First-principles data

r²SCAN+rVV10 gives Mg2MoSe3 (P4/nmm) (remark: the magnetic order is undecided) a largest atomic moment of 0.17 μB, a magnetisation of 0.02 T, a size of the spin polarisation at Fermi level of 9 % and a lead of parallel spins over the best other order of 0.0 meV per magnetic atom.

r²SCAN predicts that Co1 Fe1 Mn1 Rh1 (F4̄3m) has a largest atomic moment of 3.56 μB, a magnetisation of 2.07 T, a size of the spin polarisation at Fermi level of 56 % and a lead of parallel spins over the best other order of 175 meV per magnetic atom.

r²SCAN+rVV10 predicts that Pt1 Te5 Ti1 Y1 (P2₁/m) (remark: the magnetic order is undecided) has a largest atomic moment of 1.14 μB, a magnetisation of 0.05 T, a size of the spin polarisation at Fermi level of 46 % and a lead of parallel spins over the best other order of 0.0 meV per magnetic atom.

r²SCAN gives C1 Co3 Ge1 La1 (P6/mmm) a largest atomic moment of 0.82 μB, a magnetisation of 0.00 T, a size of the spin polarisation at Fermi level of 0.00 % and a lead of parallel spins over the best other order of -37 meV per magnetic atom.